Calculated properties

V2IrSi (Ama2); r²SCAN; total magnetic moment 0.00 μB/formula unit
TcNiBa2O6 (No. 225); r²SCAN; magnetic moment 3.0 μB/formula unit
AlCoBi2O6 (No. 146); r²SCAN+U; net magnetic moment 0.00 μB/formula unit
Zn3Ni2Ca (No. 191); PBE; magnetic moment 0.00 μB/formula unit